First-principles data

Calculations on K2SrNp2O7 (space group I4/mmm) with r²SCAN shifted to the HSE06 gap yield a computed blueshift of the absorption onset from the bandgap of 0.69 eV, an energy at which direct absorption first reaches 10 per micrometre of 3.19 eV, an α at 589 nm (direct transitions only) of 0.00 per μm and an ideal solar conversion efficiency of a 0.5 micron thick PV cell without phonon-assisted absorption of 2.4 %.
Calculations on GeHfSe6 (space group C2/m) with r²SCAN+rVV10 shifted to the HSE06 gap yield a computed blueshift of the absorption onset from the bandgap of 0.12 eV, an energy at which direct absorption first reaches 10 per micrometre of 1.40 eV, an α at 589 nm (direct transitions only) of 33 per μm and an ideal solar conversion efficiency of a 0.5 micron thick PV cell without phonon-assisted absorption of 20.4 %.
Calculations on Na4ZnMnO6 (space group C2) with r²SCAN+U shifted to the HSE06 gap yield a computed blueshift of the absorption onset from the bandgap of 0.17 eV, an energy at which direct absorption first reaches 10 per micrometre of 0.97 eV, an α at 589 nm (direct transitions only) of 31 per μm and an ideal solar conversion efficiency of a 0.5 micron thick PV cell without phonon-assisted absorption of 22.7 %.
Calculations on Ca2InIrO6 (space group P21/c) with r²SCAN shifted to the HSE06 gap yield a computed blueshift of the absorption onset from the bandgap of 0.04 eV, an energy at which direct absorption first reaches 10 per micrometre of 1.52 eV, an α at 589 nm (direct transitions only) of 11 per μm and an ideal solar conversion efficiency of a 0.5 micron thick PV cell without phonon-assisted absorption of 29.9 %.